Compound	Symmetry	Theory	Remark	Result
titanium monoaluminide	P6̄m2	LAK	-	conventional cell volume 33.81 Å³; number of formula units Z 1
Eu₃CaN₂	R3m	r2SCAN	-	unit cell volume (hexagonal axes, Z = 3) 438.7 Å³; volume per atom 24.37 Å³
Tb2Pt12Si7	P-3	r2SCAN	-	cell volume V 332.4 Å³; number of atoms in the cell 21; volume per atom 15.83 Å³
AuAsTe₂	P3m1	PBEsol	-	unit cell volume (4 atoms) 122.1 Å³
ScMnRh2	Fm-3m	r2SCAN	-	unit cell volume 243.5 Å³; number of atoms in the cell 16
Li2ZnSiSe2S2	C2	rev-vdW-DF2	-	cell volume V (16 atoms) 338.4 Å³; volume per atom 21.15 Å³
LaAuIn3	Fmm2	r2SCAN	-	unit cell volume 509.0 Å³; number of formula units Z 4
PtGeSe	Pca21	r2SCAN	-	cell volume 222.8 Å³; number of formula units Z 4
NbSi	Pm3̄m	r2SCAN	-	volume of the conventional unit cell (2 atoms) 31.10 Å³
VNiSb₂	P6₃/mmc	r2SCAN	-	cell volume (8 atoms) 146.6 Å³
Al₈ZrC₇	R3̄m	r2SCAN	-	volume of the conventional unit cell (hexagonal axes) 559.7 Å³; number of atoms in the cell 48
rock-salt rubidium chloride	Fm3̄m	LDA	-	unit cell volume 259.4 Å³; number of atoms in the cell 8
skutterudite rhodium triantimonide	-	vdW-DF-cx	-	conventional cell volume (Z = 8) 797.8 Å³
LiRh₇	Fm3̄m	MS-PBEl	-	unit cell volume 428.9 Å³; number of atoms in the cell 32
InNaK₂F₆	I4/m	PBEsol	-	cell volume 311.9 Å³; number of atoms in the cell 20; volume per atom 15.60 Å³
AuPd₂Cs₂	R3̄m	r²SCAN+rVV10	-	unit cell volume (hexagonal axes) 599.4 Å³; number of atoms in the cell 15; volume per atom 39.96 Å³
ZnK₂SiTe₄	I4̄2m	ωB97X	-	cell volume V (Z = 2) 532.9 Å³
YNiSi	P-6m2	SevenNet-l3i5 (machine-learned potential)	doubtful: it relaxed to a cell whose proportions differ from the given one's by over 8%	volume of the unit cell 54.50 Å³; number of atoms in the cell 3; volume per atom 18.17 Å³
SnSi₂	C2/m	PBE	-	unit cell volume 601.5 Å³; number of formula units Z 8; volume per atom 25.06 Å³
ordered Cs₀.₂K₀.₄Rb₀.₄F	C2/m	PET-MAD-S 1.6+D3(BJ) (machine-learned potential)	-	cell volume 427.7 Å³; number of atoms in the cell 20
TaNiO₄	P2/c	r²SCAN+U	-	unit cell volume 124.6 Å³; number of formula units Z 2; volume per atom 10.38 Å³
Co₃Ir	Cmc2₁	PET-OMat-S (machine-learned potential)	-	unit cell volume 190.7 Å³; number of formula units Z 4
PbSnTeSe	P4/mmm	PET-OMat-S (machine-learned potential)	-	volume of the unit cell 126.5 Å³; number of formula units Z 1
Ag₃Pt₆Ru	P3m1	MACE-MPA-0 (machine-learned potential)	-	cell volume V 160.4 Å³; number of atoms in the cell 10; volume per atom 16.04 Å³
AgBa₂As	R3m	PET-OMat-S (machine-learned potential)	-	unit cell volume (hexagonal axes) 496.1 Å³; number of atoms in the cell 12
Ga4AlBN4Sb2	Cm	r²SCAN+SOC	-	cell volume V 350.6 Å³; number of formula units Z 2
rock-salt tin monoarsenide	Fm3̄m	PBEsol	-	unit cell volume (Z = 4) 185.9 Å³
ordered Zr₀.₅Ti₀.₅TaSi₂Ge₂	Pmm2	r2SCAN	-	unit cell volume (12 atoms) 199.4 Å³
Y2BiS2	I4/mmm	MACE-MPA-0 (machine-learned potential)	-	cell volume (Z = 2) 278.6 Å³
La₂GeSi	Pmc2₁	HSE06	-	cell volume V 209.9 Å³; number of formula units Z 2
K2TlPBr6	R-3	AM05	-	cell volume (hexagonal axes, 30 atoms) 1086 Å³
thortveitite-type In2Ge2O7	C2/m	r2SCAN	-	volume of the conventional unit cell (Z = 2) 286.9 Å³